First-principles data

tetragonal Mn3Co4Ge [I4/mmm, No. 139] (double counting: fixed, kelvin: 600) was studied in r2SCAN+DMFT at 600 K with a fixed double counting, where its DMFT magnetic-ion character of the band-edge states (lesser of the two edge values, 0 if there is no gap or a broad band defines it) equals 0.00 %.

orthorhombic YFe [Cmcm, No. 63] (double counting: fixed, bands: r2scan, kelvin: 600) was studied in r2SCAN+DMFT at 600 K with a fixed double counting, where its DMFT magnetic-ion character of the band-edge states (lesser of the two edge values, 0 if there is no gap or a broad band defines it) equals 0.00 %.

Within PBEsol+DMFT at 600 K, tetragonal LiMn4N4 [I4/m, No. 87] is found to have a DMFT magnetic-ion character of the band-edge states (lesser of the two edge values, 0 if there is no gap or a broad band defines it) of 0.00 % and a DMFT average long-lived local moment per Mn atom of 2.80 μ_B.

Within r2SCAN+DMFT at 600 K with a fixed double counting, monoclinic LuYVMnC3 [Cm, No. 8] (double counting: fixed, bands: r2scan, kelvin: 600) is found to have a DMFT magnetic-ion character of the band-edge states (lesser of the two edge values, 0 if there is no gap or a broad band defines it) of 0.00 %.

Within r2SCAN+DMFT at 600 K, cubic Mn3ReN4 [P-43m, No. 215] (double counting: following, kelvin: 600) is found to have a DMFT magnetic-ion character of the band-edge states (lesser of the two edge values, 0 if there is no gap or a broad band defines it) of 0.00 %.

orthorhombic VCrMn4Ge2C2 [Amm2, No. 38] (double counting: fixed, bands: r2scan, kelvin: 600) was studied in r2SCAN+DMFT at 600 K with a fixed double counting, where its DMFT magnetic-ion character of the band-edge states (lesser of the two edge values, 0 if there is no gap or a broad band defines it) equals 0.00 %.

Within r2SCAN+DMFT at 600 K with a fixed double counting, hexagonal FeAl6Sn2 [P-62m, No. 189] is found to have a DMFT magnetic-ion character of the band-edge states (lesser of the two edge values, 0 if there is no gap or a broad band defines it) of 0.00 % and a DMFT average long-lived local moment per Fe atom of 0.04 μ_B.

Ti3AlN [Pm-3m] was studied in r2SCAN+DMFT at 600 K with a fixed double counting, where its DMFT magnetic-ion character of the band-edge states (lesser of the two edge values, 0 if there is no gap or a broad band defines it) equals 0.00 %.

Within r2SCAN+DMFT at 600 K with a fixed double counting, hexagonal Sc2Mo3Mn4Ga3C6 [P-62m, No. 189] (double counting: fixed, bands: r2scan, kelvin: 600) is found to have a DMFT magnetic-ion character of the band-edge states (lesser of the two edge values, 0 if there is no gap or a broad band defines it) of 0.00 %.

Within PBEsol+DMFT at 600 K with a fixed double counting, orthorhombic NiCrTiS4 [Imma, No. 74] is found to have a DMFT magnetic-ion character of the band-edge states (lesser of the two edge values, 0 if there is no gap or a broad band defines it) of 0.00 %.